Simulation summary

Formula & Symmetry & System & Method & Remark & Result & experiment \\
\hline
TlZn3O4 & I-42m & - & r2SCAN & the magnetic order is undecided & maximum local magnetic moment 0.08 Bohr magnetons; saturation magnetization 0.06 T; modulus of the electron spin polarization P(EF) 58 % & - \\
Fe3PdAl4 & P2/m & - & r2SCAN & - & mean atoms-in-molecules (AIM) charge on Fe -1.29 e; mean atoms-in-molecules (AIM) charge on Pd -2.15 e; mean atoms-in-molecules (AIM) charge on Al 1.51 e & - \\
Ca3AsP & P21/c & - & HSE06 with spin–orbit coupling & - & undoped electrical conductivity over relaxation time along the best-conducting direction at 900 K 0.00069 ×10¹⁸ per Ω m s; electrical conductivity divided by relaxation time (undoped, second-best conducting axis, 900 K) 0.00058 ×10¹⁸ per Ω m s; lowest principal conductivity over scattering time at 900 K without doping 0.00047 ×10¹⁸ per Ω m s & - \\
ZrTiO4 & P2/c & substitutional N on the O site (NO), 4g position, fractional coordinates 0.26, 0.44, 0.99, growth environment where the defect forms most readily & r2SCAN with HSE06 band edges & further charges may be stable & energy of defect formation with the Fermi level at the gap centre 1.98 eV & - \\
CaP3 & C2/m & - & r2SCAN & - & conduction-band effective mass 0.36 m_e & - \\
Ca2P2S6 & P21/c & - & r2SCAN shifted to the HSE06 gap & - & index of refraction for b-polarized light (589 nm) 2.33; refractive index at 589 nm nearly normal to the bc plane 2.36; refractive index at 589 nm at 7° to the c axis 2.40 & - \\
Mn2GaSi & P4/mmm & - & HSE06 & doubtful & lowest q = 0 optical phonon frequency ν_opt (minus sign if imaginary) 83.44 1/cm & - \\
Sc2AsTe & R-3m & - & r2SCAN & - & computed band-gap energy 0.0 eV & - \\
AlSbSe3 & Cmc21 & - & r2SCAN and r2SCAN+rVV10 & - & highest linear electro-optical (Pockels) coefficient 6.06 pm/V; largest EO figure of merit n³r 125 pm/V; largest electro-optic n³r normalised to the permittivity along the field 11.7 pm/V & - \\
AuF2 & Cmce & at 300 K & r2SCAN+rVV10 & - & third- to second-order force ratio F3/F2 in percent at classical thermal displacements 24; four-phonon share of heat-carrying phonon scattering in per cent 13; off-diagonal contribution to lattice thermal conductivity in percent 6 & - \\
Tb & Im-3m & (211) surface & r2SCAN & - & work function 3.2 eV & Tb (P63/mmc): work function 3 eV (photoemission) \\
Y2Zr2O7 & P1 & - & the RPA on formation and cohesion (on r2SCAN's orbitals) & - & cohesive energy in the random-phase approximation 7.22 eV atom⁻¹ & - \\
CsMoO2(NO3)3 & C2 & (1 0 -1) surface plane, terminated by 2 O, with O (out of ON), ON, N (out of ON) and O beneath, from the bulk band edges & r2SCAN & - & surface IP 8.4 eV & - \\
Gd2W2O9 & P-1 & at 300 K & r2SCAN & - & lattice contribution to the thermal conductivity parallel to a 2.6 W/m·K; b-direction phonon thermal conductivity kph 2.4 W/m·K; lattice thermal conductivity along [001] 2.1 W/m·K & - \\
C15H16N2O & Cc & - & r2SCAN+rVV10 & - & energy above hull (E_hull) 125 meV atom⁻¹; E_coh 5.00 eV atom⁻¹; density 1.39 g/cm3 & - \\
Y2IrPt3Si4 & P-4m2 & - & r2SCAN & - & absorptive part of the interband relative permittivity at 0.5 eV 29; absorptive part of the interband relative permittivity at 0.75 eV 17; absorptive part of the interband relative permittivity at 1 eV 14; absorptive part of the interband relative permittivity at 1.25 eV 20; absorptive part of the interband relative permittivity at 1.5 eV 18; absorptive part of the interband relative permittivity at 2 eV 14 & - \\
C22H40N10O8 & P-1 & - & r2SCAN+rVV10 & - & energy above hull (E_hull) 104 meV atom⁻¹; E_coh 4.55 eV atom⁻¹; density 1.40 g/cm3 & - \\
amorphous B38C31N20H11 at 3.148 g/cm³ & - & - & r2SCAN+rVV10 & a learned potential made the glass; the glass is under strong stress; this method failed its lab check; its conductivities tend to be low & κ at room temperature in the Allen-Feldman model 2.14 W/m·K; α(300 K) 0.889 mm²/s & - \\
Ca5SeS4 & C2/m & evaluated at temperature T = 600 K & r2SCAN & - & κ_lat 4.7 W/m·K; lattice thermal conductivity without isotope scattering 4.8 W/m·K; κph with boundary scattering for 100 nm grains 3.5 W/m·K; lattice heat diffusivity 2.7 mm²/s; CV 1.72 MJ/(m³ K); heat-capacity-weighted phonon–phonon linewidth in per cent of frequency 2.1 & - \\
Cd2GaC & P-31m & - & r2SCAN & - & root-mean-square Fermi speed ⟨v_F²⟩^(1/2) 7.75 10⁵ m/s; a-axis plasma frequency 5.27 eV; plasma frequency along the b axis 5.27 eV; intraband plasma frequency for c-axis polarisation 0.77 eV & - \\
α-Mg3Bi2 & - & substitutional Co on the Mg site (CoMg), Wyckoff position 2d (1/3, 2/3, 0.37), most favorable growth conditions for the defect & r2SCAN+rVV10 with HSE06 band edges & - & E_f(q = +1, EF = E_VBM) 1.91 eV; E_f(q = 0, EF = E_VBM) 1.36 eV; E_f(q = -1, EF = E_VBM) 1.56 eV & - \\
La3Cu3Sb4 & I-43d & substitutional Mg on the Cu site (MgCu) & HSE06 & - & charge-state transition level (+/0) referenced to the VBM 0.54 eV; donor ionization energy (+/0) 0.00 eV & - \\
Y4PTe3 & I4/mmm & - & r2SCAN+rVV10 & - & L* value 46; CIELAB red-green coordinate a* 7; color parameter b* -11; CIELAB chroma C* 14 & - \\
Ca3Pd4P4 & Pmmm & - & PBEsol+DMFT at 600 K with a fixed double counting & - & DMFT magnetic-ion character of the band-edge states (lesser of the two edge values, 0 if there is no gap or a broad band defines it) 0.00 % & - \\